Simulation summary

Compound	Symmetry	System	Theory	Result
Bi3GaSe6	#36	-	r2SCAN+rVV10	DOS effective mass m_d* of the conduction band 0.60 mₑ; effective DOS N_c (T = 300 K) 1.2e+19 per cm³; energy separation to the next conduction band 0.00 eV; hole effective mass 1.1 mₑ; density of states effective mass of holes 1.5 mₑ; N_V (300 K) 4.4e+19 per cm³
AgO2Y	#12	-	HSE06+BSE	binding energy E_b of the lowest-energy direct exciton 0.599 eV; lowest optically allowed excitonic transition energy 3.858 eV; RI at 589 nm (incl. excitons) 2.366
Ni2O6SbSc	#146	300 K	r2SCAN+U	lattice thermal conductivity 14 W m⁻¹ K⁻¹; κ_L (isotopically pure) 14 W m⁻¹ K⁻¹; lattice thermal conductivity of a polycrystal with 100 nm grains 7.2 W m⁻¹ K⁻¹; thermal diffusivity due to phonons 4.9 mm²/s; volumetric specific heat at constant volume 2.89 MJ/(m³ K); anharmonic phonon line width in % of frequency (heat-capacity-weighted average) 1.3
FeRu3	I4/mmm	-	DFT-PBEsol	cell volume per atom 12.7 Å³/atom